Q: What does DFT-LDA give for AsBa2BiCd (Cmc21, no. 36)?
A: The energy of mixing from Ba2CdBi2 and Ba2CdAs2 in the Cmc21 structure is -4.768 meV/atom.